First-principles data

crystal	space group	method	result
La2AgZn3In4	P-4m2	r2SCAN meta-GGA	unscreened plasma energy of free electrons 4.48 eV; least unscreened plasma energy over polarisations 4.06 eV; lowest plasmon 11.75 eV; plasmonic quality −ε1/ε2 at 633 nm 0.17; sunlight absorbed by an opaque piece 40 %; daylight through a 10 nm film 23 %
BaNi4As2	R-3m	r2SCAN meta-GGA	unscreened plasma energy of free electrons 3.73 eV; least unscreened plasma energy over polarisations 1.35 eV; lowest plasmon 13.27 eV; plasmonic quality −ε1/ε2 at 633 nm 0.35; sunlight absorbed by an opaque piece 45 %; daylight through a 10 nm film 40 %
CaCrC	P4/nmm	r²SCAN+rVV10	unscreened plasma energy of free electrons 2.72 eV; least unscreened plasma energy over polarisations 1.54 eV; lowest plasmon 11.02 eV; sunlight absorbed by an opaque piece 53 %; daylight through a 10 nm film 38 %; width of hyperbolic range 0.00 eV
YCu11Al	C2/m	r2SCAN meta-GGA	unscreened plasma energy of free electrons 5.18 eV; least unscreened plasma energy over polarisations 4.44 eV; lowest plasmon 12.44 eV; plasmonic quality −ε1/ε2 at 633 nm 1.0; sunlight absorbed by an opaque piece 26 %; daylight through a 10 nm film 31 %
Ni2ZnSn	Fm-3m	r2SCAN meta-GGA	unscreened plasma energy of free electrons 7.10 eV; lowest plasmon 14.47 eV; sunlight absorbed by an opaque piece 41 %; daylight through a 10 nm film 34 %; mean interband ε2 from 800 to 2500 nm 2.4
Pd3Te4	R-3m	r²SCAN+rVV10	unscreened plasma energy of free electrons 5.08 eV; least unscreened plasma energy over polarisations 3.95 eV; lowest plasmon 17.28 eV; plasmonic quality −ε1/ε2 at 633 nm 1.1; sunlight absorbed by an opaque piece 27 %; daylight through a 10 nm film 26 %
In5Sn7	Pmm2	r2SCAN meta-GGA	unscreened plasma energy of free electrons 7.52 eV; least unscreened plasma energy over polarisations 6.73 eV; lowest plasmon 12.30 eV; plasmonic quality −ε1/ε2 at 633 nm 1.8; sunlight absorbed by an opaque piece 11 %; daylight through a 10 nm film 11 %
Mg3Ag2Al	Fd-3m	r2SCAN meta-GGA	unscreened plasma energy of free electrons 3.29 eV; lowest plasmon 10.02 eV; plasmonic quality −ε1/ε2 at 633 nm 1.1; sunlight absorbed by an opaque piece 24 %; daylight through a 10 nm film 17 %; mean interband ε2 from 800 to 2500 nm 77
HfTi2	Cmcm	r2SCAN meta-GGA	unscreened plasma energy of free electrons 3.41 eV; least unscreened plasma energy over polarisations 2.51 eV; lowest plasmon 9.56 eV; plasmonic quality −ε1/ε2 at 633 nm 0.03; sunlight absorbed by an opaque piece 40 %; daylight through a 10 nm film 18 %
La2Pd12P7	P-3	r2SCAN meta-GGA	unscreened plasma energy of free electrons 2.79 eV; least unscreened plasma energy over polarisations 2.21 eV; lowest plasmon 16.03 eV; plasmonic quality −ε1/ε2 at 633 nm 0.29; sunlight absorbed by an opaque piece 46 %; daylight through a 10 nm film 36 %
KRh2P2	I4/mmm	r2SCAN meta-GGA	unscreened plasma energy of free electrons 3.51 eV; least unscreened plasma energy over polarisations 1.00 eV; lowest plasmon 14.08 eV; sunlight absorbed by an opaque piece 61 %; daylight through a 10 nm film 41 %; width of hyperbolic range 0.30 eV
VRh6Ga	P4/mmm	r2SCAN meta-GGA	unscreened plasma energy of free electrons 4.79 eV; least unscreened plasma energy over polarisations 3.98 eV; lowest plasmon 21.88 eV; plasmonic quality −ε1/ε2 at 633 nm 0.34; sunlight absorbed by an opaque piece 28 %; daylight through a 10 nm film 8 %
SrYSe2	R-3m	r²SCAN+rVV10	unscreened plasma energy of free electrons 4.31 eV; least unscreened plasma energy over polarisations 3.67 eV; lowest plasmon 1.97 eV; width of clear window above plasmon 1.57 eV; plasmonic quality −ε1/ε2 at 633 nm 0.06; sunlight absorbed by an opaque piece 54 %
Zr2Au3Zn3	R3m	r2SCAN meta-GGA	unscreened plasma energy of free electrons 3.98 eV; least unscreened plasma energy over polarisations 3.78 eV; lowest plasmon 13.25 eV; sunlight absorbed by an opaque piece 44 %; daylight through a 10 nm film 26 %; width of hyperbolic range 0.00 eV
SrCuSn3	Cmcm	r2SCAN meta-GGA	unscreened plasma energy of free electrons 4.44 eV; least unscreened plasma energy over polarisations 2.04 eV; lowest plasmon 12.48 eV; plasmonic quality −ε1/ε2 at 633 nm 0.20; sunlight absorbed by an opaque piece 37 %; daylight through a 10 nm film 25 %
HfTa5C6	C2/m	r2SCAN meta-GGA	unscreened plasma energy of free electrons 6.77 eV; least unscreened plasma energy over polarisations 6.42 eV; lowest plasmon 23.68 eV; plasmonic quality −ε1/ε2 at 633 nm 1.0; sunlight absorbed by an opaque piece 34 %; daylight through a 10 nm film 52 %
PdPt4Au	P4/mmm	r2SCAN meta-GGA	unscreened plasma energy of free electrons 6.26 eV; least unscreened plasma energy over polarisations 5.60 eV; plasmonic quality −ε1/ε2 at 633 nm 0.98; sunlight absorbed by an opaque piece 23 %; daylight through a 10 nm film 21 %; width of hyperbolic range 0.00 eV
NaSnS2	R-3m	r2SCAN meta-GGA	unscreened plasma energy of free electrons 3.06 eV; least unscreened plasma energy over polarisations 2.04 eV; lowest plasmon 1.23 eV; interband onset 2.27 eV; width of clear window above plasmon 1.05 eV; sunlight absorbed by an opaque piece 70 %
TaFe4Pd	F-43m	r2SCAN meta-GGA	unscreened plasma energy of free electrons 3.03 eV; lowest plasmon 10.13 eV; plasmonic quality −ε1/ε2 at 633 nm 0.04; sunlight absorbed by an opaque piece 37 %; daylight through a 10 nm film 17 %; mean interband ε2 from 800 to 2500 nm 61
Eu2Ir2GeC	Immm	r2SCAN meta-GGA	unscreened plasma energy of free electrons 3.28 eV; least unscreened plasma energy over polarisations 1.12 eV; lowest plasmon 12.53 eV; plasmonic quality −ε1/ε2 at 633 nm 0.30; sunlight absorbed by an opaque piece 51 %; daylight through a 10 nm film 50 %
Y2FeAuC	P4/mmm	r2SCAN meta-GGA	unscreened plasma energy of free electrons 3.08 eV; least unscreened plasma energy over polarisations 2.97 eV; lowest plasmon 13.91 eV; sunlight absorbed by an opaque piece 49 %; daylight through a 10 nm film 26 %; width of hyperbolic range 0.00 eV
La2ZnGa4Al3	P-4m2	r2SCAN meta-GGA	unscreened plasma energy of free electrons 4.33 eV; least unscreened plasma energy over polarisations 3.17 eV; lowest plasmon 13.46 eV; plasmonic quality −ε1/ε2 at 633 nm 0.09; sunlight absorbed by an opaque piece 37 %; daylight through a 10 nm film 16 %
Sc4Zn3Sn	R-3m	r2SCAN meta-GGA	unscreened plasma energy of free electrons 2.70 eV; least unscreened plasma energy over polarisations 2.20 eV; lowest plasmon 13.71 eV; plasmonic quality −ε1/ε2 at 633 nm 0.02; sunlight absorbed by an opaque piece 47 %; daylight through a 10 nm film 26 %
Cu2Zn5	C2/c	r2SCAN meta-GGA	unscreened plasma energy of free electrons 8.53 eV; least unscreened plasma energy over polarisations 8.08 eV; lowest plasmon 12.29 eV; plasmonic quality −ε1/ε2 at 633 nm 0.13; sunlight absorbed by an opaque piece 24 %; daylight through a 10 nm film 22 %
Y2MoRu5B2	P4/mbm	r2SCAN meta-GGA	unscreened plasma energy of free electrons 3.56 eV; least unscreened plasma energy over polarisations 2.83 eV; lowest plasmon 13.43 eV; sunlight absorbed by an opaque piece 43 %; daylight through a 10 nm film 13 %; width of hyperbolic range 0.00 eV
La2IrZnIn	P21/m	r2SCAN meta-GGA	unscreened plasma energy of free electrons 2.83 eV; least unscreened plasma energy over polarisations 2.36 eV; lowest plasmon 12.26 eV; plasmonic quality −ε1/ε2 at 633 nm 0.01; sunlight absorbed by an opaque piece 42 %; daylight through a 10 nm film 25 %
ScTaFeRu	F-43m	r2SCAN meta-GGA	unscreened plasma energy of free electrons 2.22 eV; lowest plasmon 13.18 eV; sunlight absorbed by an opaque piece 45 %; daylight through a 10 nm film 17 %; mean interband ε2 from 800 to 2500 nm 39
Ba2LaS3	C2/m	r²SCAN+rVV10	unscreened plasma energy of free electrons 3.37 eV; lowest plasmon 1.49 eV; width of clear window above plasmon 1.99 eV; sunlight absorbed by an opaque piece 66 %; daylight through a 10 nm film 93 %; width of hyperbolic range 0.00 eV
Mo12P7	P-6	r2SCAN meta-GGA	unscreened plasma energy of free electrons 2.48 eV; least unscreened plasma energy over polarisations 1.71 eV; lowest plasmon 23.22 eV; sunlight absorbed by an opaque piece 37 %; daylight through a 10 nm film 17 %; width of hyperbolic range 0.00 eV
SrCa2Rh	Cmcm	r2SCAN meta-GGA	unscreened plasma energy of free electrons 2.98 eV; least unscreened plasma energy over polarisations 2.82 eV; lowest plasmon 5.89 eV; plasmonic quality −ε1/ε2 at 633 nm 0.36; sunlight absorbed by an opaque piece 43 %; daylight through a 10 nm film 38 %
Pd5AgGe	P4/mmm	r2SCAN meta-GGA	unscreened plasma energy of free electrons 5.26 eV; least unscreened plasma energy over polarisations 4.74 eV; plasmonic quality −ε1/ε2 at 633 nm 0.33; sunlight absorbed by an opaque piece 37 %; daylight through a 10 nm film 27 %; width of hyperbolic range 0.00 eV
CaYIn2	P4/mmm	r2SCAN meta-GGA	unscreened plasma energy of free electrons 4.65 eV; least unscreened plasma energy over polarisations 4.45 eV; lowest plasmon 11.92 eV; plasmonic quality −ε1/ε2 at 633 nm 0.05; sunlight absorbed by an opaque piece 40 %; daylight through a 10 nm film 18 %